Simulation summary

tetragonal GaAl2PAs2 [I-4m2], uniaxial strain ε = +2% along [001]
functional: GGA-PBEsol
strain energy Es: 2.098 meV per atom
uniaxial tensile stress (negative in compression): 1.586 GPa

orthorhombic MgRuIn [Amm2], (001)-plane biaxial strain: -3.6%
functional: GGA-PBEsol
strain energy Es: 34.02 meV per atom
average in-plane normal stress (+ tensile, − compressive): -9.268 GPa

GeSi5 [P3m1], +2.4% uniaxial strain along [11-20], other dimensions held
functional: DFT-LDA
strain energy Es: 6.399 meV per atom
uniaxial tensile stress (negative in compression): 4.025 GPa

trigonal Ge3Si2C [P3m1], uniaxial strain ε = +1.5% along [0001]
functional: PET-OMAD-S (machine-learned potential)
strain energy Es: 2.550 meV per atom
uniaxial tensile stress (negative in compression): 2.925 GPa

cubic tantalum monocarbide, (001)-plane biaxial strain: -1.6%
functional: MACE-MPA-0 (machine-learned potential)
strain energy Es: 15.74 meV per atom
average in-plane normal stress (+ tensile, − compressive): -14.64 GPa

β-cobalt monoaluminide, shear strain of +1.5% between the [001] and [110] directions
functional: PET-OMat-S (machine-learned potential)
strain energy Es: 1.129 meV per atom
shear stress τ: 2.092 GPa

orthorhombic CaCdZn2S4 [Amm2], uniaxial strain ε = +1.5% along [100]
functional: r²SCAN
strain energy Es: 0.997 meV per atom
uniaxial tensile stress (negative in compression): 0.893 GPa

tetragonal Cr2NiAu [P4/mmm], uniaxial strain ε = +1.2% along [110]
functional: HSE
remark: doubtful
strain energy Es: 0.450 meV per atom
uniaxial tensile stress (negative in compression): 0.890 GPa

Sr4NiPtCu2P4 [Imm2], +1% biaxial strain in the (001) plane
functional: r2SCAN+SOC
strain energy Es: 1.842 meV per atom
average in-plane normal stress (+ tensile, − compressive): 1.473 GPa

trigonal Sr3Ta2TiO9 [P-3m1], uniaxial strain ε = -0.8% along [11-20]
functional: SevenNet-l3i5 (machine-learned potential)
strain energy Es: 0.441 meV per atom
uniaxial tensile stress (negative in compression): -1.346 GPa

Ba2LaTaO6 [R-3], +1.2% biaxial strain in the (10-10) plane
functional: GGA-PBEsol
strain energy Es: 0.841 meV per atom
average in-plane normal stress (+ tensile, − compressive): 1.695 GPa

trigonal InGa3PSb3 [P3m1], uniaxial strain ε = -1% along [0001]
functional: r2SCAN+rVV10
strain energy Es: 1.052 meV per atom
uniaxial tensile stress (negative in compression): -1.217 GPa

trigonal Hf2CoCu3Al2 [P3m1], uniaxial strain ε = -0.8% along [11-20]
functional: MACE-MPA-0 (machine-learned potential)
strain energy Es: 0.542 meV per atom
uniaxial tensile stress (negative in compression): -1.435 GPa

cubic perovskite BaMoO3 [Pm-3m], +3.6% biaxial strain in the (001) plane
functional: PET-MAD-S 1.6 (machine-learned potential)
strain energy Es: 30.93 meV per atom
average in-plane normal stress (+ tensile, − compressive): 9.832 GPa

W2Ru5Ni [Amm2], +2% biaxial strain in the (001) plane, other dimensions held
functional: PET-MAD-S 1.6 (machine-learned potential)
strain energy Es: 20.47 meV per atom
average in-plane normal stress (+ tensile, − compressive): 11.55 GPa

monoclinic tantalum disilicide [C2/m], uniaxial strain ε = -3% along [001]
functional: PET-OMAD-S (machine-learned potential)
strain energy Es: 9.904 meV per atom
uniaxial tensile stress (negative in compression): -6.270 GPa

rhombohedral aluminium carbide, shear strain of +1.12% between the [1-100] and [0001] directions
functional: DFT-LDA
strain energy Es: 0.482 meV per atom
shear stress τ: 1.230 GPa

hexagonal RbY2InS4 [P-6m2], +2% biaxial strain parallel to (11-20), zero out-of-plane strain
functional: optB88-vdW
strain energy Es: 6.659 meV per atom
average in-plane normal stress (+ tensile, − compressive): 2.040 GPa

cubic aluminium nitride [F-43m], shear strain of +3% between the [110] and [001] directions
functional: PET-MAD-S 1.6 (machine-learned potential)
strain energy Es: 5.761 meV per atom
shear stress τ: 5.835 GPa

scheelite-type yttrium vanadate, uniaxial strain ε = -3% along [001]
functional: SevenNet-0 (machine-learned potential)
strain energy Es: 5.100 meV per atom
uniaxial tensile stress (negative in compression): -4.469 GPa

tetragonal ordered In2.5Ga0.5S4 [I-4], uniaxial strain ε = +1% along [110]
functional: PET-OMAD-S (machine-learned potential)
strain energy Es: 0.433 meV per atom
uniaxial tensile stress (negative in compression): 0.607 GPa

orthorhombic SnSi2 [Imma], (001)-plane biaxial strain: -2.25%
functional: MACE-MPA-0 (machine-learned potential)
strain energy Es: 6.372 meV per atom
average in-plane normal stress (+ tensile, − compressive): -1.860 GPa

Pb3Sn3S4Se2 [P3m1], -1% uniaxial strain along [0001]
functional: PET-OMat-S (machine-learned potential)
strain energy Es: 0.257 meV per atom
uniaxial tensile stress (negative in compression): -0.282 GPa

monoclinic ordered In0.25Al0.75N [Pm], (010)-plane biaxial strain: -2%
functional: GGA-PBEsol
strain energy Es: 10.57 meV per atom
average in-plane normal stress (+ tensile, − compressive): -7.204 GPa

rhombohedral Cd4ZnS4Se [R3m], (0001)-plane biaxial strain: +1.2%
functional: GGA-PBEsol
strain energy Es: 2.234 meV per atom
average in-plane normal stress (+ tensile, − compressive): 1.224 GPa

InAl4As4Sb [I-4m2], +2.4% biaxial strain in the (001) plane, other dimensions held
functional: GFN1-xTB (tight binding)
strain energy Es: 11.17 meV per atom
average in-plane normal stress (+ tensile, − compressive): 3.027 GPa

tetragonal AgCuHgSnS4 [I-4], (100)-plane biaxial strain: +1%
functional: MACE-MPA-0 (machine-learned potential)
strain energy Es: 0.575 meV per atom
average in-plane normal stress (+ tensile, − compressive): 0.392 GPa

AgGa3As2Se2 [P-4m2], +1.2% biaxial strain in the (110) plane
functional: r²SCAN
strain energy Es: 1.859 meV per atom
average in-plane normal stress (+ tensile, − compressive): 1.020 GPa

rhombohedral RaMoF6 [R-3m], (11-20)-plane biaxial strain: +1%
functional: r²SCAN
remark: doubtful: the cells may be in different spin or electronic states, so their differences needn't come from the stated change
strain energy Es: -17.32 meV per atom

Au [Fm-3m], -3% uniaxial strain along [001]
functional: GGA-PBEsol
remark: doubtful: the k-mesh, or the interpolation on it, may be too coarse
strain energy Es: 0.038 meV per atom
uniaxial tensile stress (negative in compression): -0.782 GPa

orthorhombic TiCuB [Cmcm], (001)-plane biaxial strain: -0.75%
functional: MACE-MPA-0 (machine-learned potential)
strain energy Es: 1.198 meV per atom
average in-plane normal stress (+ tensile, − compressive): -2.373 GPa

tetragonal ordered Sc0.5In0.5N [P4/nmm], (001)-plane biaxial strain: +0.75%
functional: GGA-PBEsol
strain energy Es: 1.267 meV per atom
average in-plane normal stress (+ tensile, − compressive): 2.463 GPa